Simulation summary

compound, symmetry, case, theory, V/N [Å³ per atom]
Cl6InNa3, "R3, no. 146", under 3 GPa, HSE06 hybrid DFT, 23.0